DFT results

Formula, Space group, Case, Functional, Harmonic heat capacity at 298 K by PBEsol [J/(mol K)]
NaAgBi2S4, C2/m, element: Ag, "PBEsol, harmonic, at constant volume", 191.2
HfAu4, P2_1/m, -, "PBEsol, harmonic, at constant volume", 122.0